DFT results

Within r2SCAN, BaPd2Ag [R-3m, no. 166] is found to have a unit cell volume (hexagonal axes) of 767.9 Å³ and a number of formula units Z of 9.

pyrite-type CdS2 was studied in r2SCAN, where its cell volume V (Z = 4) equals 255.6 Å³.

TiPt2S2Se4 [P3m1, no. 156] was studied in r2SCAN+rVV10, where its unit cell volume (9 atoms) equals 187.8 Å³.

AuAgI2 [R3m] was studied in PET-OMat-S (machine-learned potential), where its volume of the conventional unit cell (hexagonal axes, Z = 3) equals 425.9 Å³ and its volume per atom equals 35.49 Å³.

ScNb2Mn9 [C2/m, no. 12] was studied in r2SCAN, where its cell volume (24 atoms) equals 362.4 Å³.

Within PBE+D3(BJ), copper zinc silicon selenide (Cu2ZnSiSe4) [P-3m1, no. 164] is found to have a unit-cell volume (8 atoms) of 169.8 Å³ and a volume per atom of 21.23 Å³.

Within PBE+U, Ba5V5O14 [P-3m1] is found to have a unit-cell volume (Z = 1) of 363.4 Å³.

Within r2SCAN+D4, HgTaI2Br5 [P1, no. 1] is found to have a unit-cell volume of 331.8 Å³ and a number of formula units Z of 1.

NbTa3P4 [Pm, no. 6] was studied in PBE, where its unit cell volume equals 130.4 Å³, its number of atoms in the cell equals 8 and its volume per atom equals 16.30 Å³.

Ga2TeSe2 [I41md, no. 109] was studied in r2SCAN+rVV10, where its unit cell volume (20 atoms) equals 565.6 Å³.

Within r2SCAN, Ba2ZnB6O12 [R-3] is found to have a unit-cell volume (hexagonal axes, 63 atoms) of 720.7 Å³ and a volume per atom of 11.44 Å³.

Within r2SCAN+U, Mn15FeO32(NO2) [P1, no. 1] is found to have a volume of the conventional unit cell of 548.8 Å³ and a number of formula units Z of 1.

BaZrAs2O8 [C2/m, no. 12] was studied in vdW-DF2, where its volume of the conventional unit cell (24 atoms) equals 410.5 Å³.

CdIn2HfO6 [P-6m2, no. 187] was studied in MACE-MPA-0 (machine-learned potential), where its unit cell volume (10 atoms) equals 144.9 Å³.

Within SevenNet-l3i5 (machine-learned potential), In4PAs3 [Cm] is found to have a volume of the conventional unit cell of 461.0 Å³ and a number of formula units Z of 2.

Ba3LaN4 [I4/mmm, no. 139] was studied in r2SCAN, where its volume of the conventional unit cell (Z = 2) equals 342.9 Å³.